crystal & space group & system & functional & result \\
\hline
ThSbTe & P4/nmm & - & r²SCAN+rVV10 & density ρ 8.94 g/cm³; formation energy ΔE$_{cp}$ relative to the most competing phases -50 meV atom⁻¹; cohesive energy per atom 5.11 eV/atom; electronic density of states at the Fermi level N(E$_F$) 0.41 per eV per atom \\
SnGeTe$_2$ & R3m & - & r²SCAN+rVV10 & cell volume per atom 29.5 Å^3/atom \\
KMoF$_4$ & P2$_1$/c & - & r²SCAN+U & formation energy -2.91 eV/atom \\
YGaSe$_3$ & P3m1 & free-standing 2D crystal, 2 layers & PBE+D3(BJ) & cleavage energy 0.52 J/m2 \\